When a zinc monovacancy (V_Zn) in ordered Mg₀.₅Zn₀.₅Te (I4̄2d, tetragonal) (in the growth that favours it most) is calculated with r²SCAN+rVV10 with HSE06 band edges (remark: further charges may be stable), the formation energy ΔEf with the Fermi level at the center of the bandgap is 0.85 eV.